Simulation summary

[DFT (r2SCAN)] Mg14NiSn in P-6m2, No. 187: color coordinate L* = 93, a* (CIELAB colour) = -1, CIELAB b* (+ yellow, − blue) = -1, C* (CIELAB color) = 1
[DFT (r2SCAN)] Ba2NiSn3 in Fmmm: color coordinate L* = 70, a* (CIELAB colour) = -1, CIELAB b* (+ yellow, − blue) = 1, C* (CIELAB color) = 2
[DFT (r2SCAN)] AuLaNi in C2/m, No. 12: color coordinate L* = 78, a* (CIELAB colour) = 1, CIELAB b* (+ yellow, − blue) = 4, C* (CIELAB color) = 4
[DFT (r2SCAN)] Ca3Pd4Sn2 in C2/m, No. 12: color coordinate L* = 78, a* (CIELAB colour) = 3, CIELAB b* (+ yellow, − blue) = 13, C* (CIELAB color) = 13
[DFT (r2SCAN)] GeMoNi in Pnma, No. 62: color coordinate L* = 78, a* (CIELAB colour) = -1, CIELAB b* (+ yellow, − blue) = 4, C* (CIELAB color) = 4
[DFT (r2SCAN)] CuGa2LaSi in Imm2, No. 44: color coordinate L* = 80, a* (CIELAB colour) = -1, CIELAB b* (+ yellow, − blue) = -1, C* (CIELAB color) = 1
[DFT (r2SCAN)] ErInRh in P-62m, No. 189: color coordinate L* = 74, a* (CIELAB colour) = 3, CIELAB b* (+ yellow, − blue) = -6, C* (CIELAB color) = 7
[DFT (r2SCAN)] CaPtAgGa2 in P4/nmm: color coordinate L* = 86, a* (CIELAB colour) = -2, CIELAB b* (+ yellow, − blue) = 5, C* (CIELAB color) = 5
[DFT (r2SCAN)] Cu2Ge2Sr in P4/nmm, No. 129: color coordinate L* = 80, a* (CIELAB colour) = -1, CIELAB b* (+ yellow, − blue) = 32, C* (CIELAB color) = 32
[DFT (r2SCAN)] Al8Ga2Pt in C2/m, No. 12: color coordinate L* = 90, a* (CIELAB colour) = 0.00, CIELAB b* (+ yellow, − blue) = 0.00, C* (CIELAB color) = 0.00
[r²SCAN+rVV10] Au3Ba2InSb4 in P-4m2, No. 115: color coordinate L* = 75, a* (CIELAB colour) = -1, CIELAB b* (+ yellow, − blue) = 0.00, C* (CIELAB color) = 1
[DFT (r2SCAN)] MgPdSn2Sr in P4/nmm, No. 129: color coordinate L* = 73, a* (CIELAB colour) = -4, CIELAB b* (+ yellow, − blue) = 2, C* (CIELAB color) = 4
[DFT (r2SCAN)] NiRhScSi3 in I4/mmm, No. 139: color coordinate L* = 75, a* (CIELAB colour) = 2, CIELAB b* (+ yellow, − blue) = 3, C* (CIELAB color) = 4
[DFT (r2SCAN)] Ga5MnRh4 in P4/mmm, No. 123: color coordinate L* = 74, a* (CIELAB colour) = 1, CIELAB b* (+ yellow, − blue) = 0.00, C* (CIELAB color) = 1
[DFT (r2SCAN)] Au8CaPt4 in I4/mmm, No. 139: color coordinate L* = 78, a* (CIELAB colour) = 0.00, CIELAB b* (+ yellow, − blue) = 4, C* (CIELAB color) = 4
[r²SCAN+rVV10] Ca2NSnSr in P4/mmm, No. 123: color coordinate L* = 49, a* (CIELAB colour) = -2, CIELAB b* (+ yellow, − blue) = -15, C* (CIELAB color) = 15
[DFT (r2SCAN)] Sc2BiN in P4/nmm: color coordinate L* = 71, a* (CIELAB colour) = -1, CIELAB b* (+ yellow, − blue) = -2, C* (CIELAB color) = 2
[DFT (r2SCAN)] YZn17Al in R3m: color coordinate L* = 88, a* (CIELAB colour) = -1, CIELAB b* (+ yellow, − blue) = -1, C* (CIELAB color) = 2
[DFT (r2SCAN)] Cu2Sc3Zn4 in C2/m, No. 12: color coordinate L* = 77, a* (CIELAB colour) = 7, CIELAB b* (+ yellow, − blue) = 8, C* (CIELAB color) = 10
[DFT (r2SCAN)] ordered Mg0.5Zn2.5Pd in Pbam, No. 55: color coordinate L* = 83, a* (CIELAB colour) = 1, CIELAB b* (+ yellow, − blue) = 4, C* (CIELAB color) = 4
[DFT (r2SCAN)] In3Y5 in P6_3/mcm, No. 193: color coordinate L* = 77, a* (CIELAB colour) = 4, CIELAB b* (+ yellow, − blue) = 12, C* (CIELAB color) = 13
[DFT (r2SCAN)] MgPt5 in Cmmm, No. 65: color coordinate L* = 87, a* (CIELAB colour) = 0.00, CIELAB b* (+ yellow, − blue) = 3, C* (CIELAB color) = 3
[DFT (r2SCAN)] Nb2CuC in P63/mmc: color coordinate L* = 75, a* (CIELAB colour) = 4, CIELAB b* (+ yellow, − blue) = 2, C* (CIELAB color) = 4
[DFT (r2SCAN)] Mg7Rh in R-3m, No. 166: color coordinate L* = 87, a* (CIELAB colour) = 1, CIELAB b* (+ yellow, − blue) = 0.00, C* (CIELAB color) = 1
[DFT (r2SCAN)] B2Ca3Ni6Si in R-3m, No. 166: color coordinate L* = 76, a* (CIELAB colour) = 1, CIELAB b* (+ yellow, − blue) = 7, C* (CIELAB color) = 7
[DFT (r2SCAN)] Ir2Ni2W in C2/m, No. 12: color coordinate L* = 82, a* (CIELAB colour) = 2, CIELAB b* (+ yellow, − blue) = -1, C* (CIELAB color) = 2
[DFT (r2SCAN)] F6KPd in R-3m, No. 166: color coordinate L* = 27, a* (CIELAB colour) = 19, CIELAB b* (+ yellow, − blue) = -12, C* (CIELAB color) = 22
[DFT (r2SCAN)] Co4Sc3Ta in Pmmm, No. 47: color coordinate L* = 75, a* (CIELAB colour) = -2, CIELAB b* (+ yellow, − blue) = -3, C* (CIELAB color) = 4
[DFT (r2SCAN)] Pd6Pt2W in C2/m, No. 12: color coordinate L* = 87, a* (CIELAB colour) = 0.00, CIELAB b* (+ yellow, − blue) = 0.00, C* (CIELAB color) = 0.00
[DFT (r2SCAN)] In2IrY8 in C2/m, No. 12: color coordinate L* = 77, a* (CIELAB colour) = 1, CIELAB b* (+ yellow, − blue) = 7, C* (CIELAB color) = 7
[r²SCAN+rVV10] SrNiBi2 in P4/nmm: color coordinate L* = 76, a* (CIELAB colour) = 9, CIELAB b* (+ yellow, − blue) = 8, C* (CIELAB color) = 12
[r²SCAN+rVV10] CsHg2KSb2 in P-3m1, No. 164: color coordinate L* = 69, a* (CIELAB colour) = -1, CIELAB b* (+ yellow, − blue) = -4, C* (CIELAB color) = 4